Simulation summary

Task: estimate the r2SCAN+rVV10 result for Im-3m W(100)/Fm-3m NbN(100).
Answer: work of separation 6.63 J/m², shortest distance across 2.11 Å and contact potential 0.94 eV